Formula, Space group, Functional, Result
NaVWI6, P42/m, r²SCAN+U+rVV10, unit cell volume (Z = 2) 629.1 Å³
BaAuZn2Si, I4mm, HSEsol+SOC, cell volume 208.7 Å³; number of atoms in the cell 10
LiCu3, P63/mmc, r2SCAN, unit cell volume (Z = 6) 277.4 Å³
Y3In5, Cmmm, r2SCAN, volume of the unit cell 410.2 Å³; number of formula units Z 2
Cd31CmAsTe24S7, Cm, r²SCAN+rVV10, unit cell volume (128 atoms) 4129 Å³
Ba2Rh2Zn, C2/c, r2SCAN, cell volume 492.2 Å³; number of formula units Z 4; volume per atom 24.61 Å³
Cs5CoCl5F3, P4mm, r2SCAN, unit cell volume (Z = 1) 389.6 Å³; volume per atom 27.83 Å³
AgAlP2Se5S, P1, LDA, volume of the unit cell (10 atoms) 219.7 Å³; volume per atom 21.97 Å³